DFT results

K2MnSe2 (No. 72)
functional: Boltzmann equation in r2SCAN+rVV10
remark: without scattering by spins
ratio of the best direction's lattice thermal conductivity to the worst's at 300 K by the Boltzmann equation in r2SCAN: 2.48
lattice thermal conductivity in its worst direction at 300 K by the Boltzmann equation in r2SCAN: 0.80 W/(m K)
mean lattice thermal conductivity in r2SCAN with dispersion forces at 300 K: 1.35 W/(m K)

AgNiF6 (No. 2)
functional: Boltzmann equation in r2SCAN
remark: without scattering by spins
ratio of the best direction's lattice thermal conductivity to the worst's at 300 K by the Boltzmann equation in r2SCAN: 1.35
lattice thermal conductivity in its worst direction at 300 K by the Boltzmann equation in r2SCAN: 2.02 W/(m K)
mean lattice thermal conductivity in r2SCAN at 300 K: 2.4 W/(m K)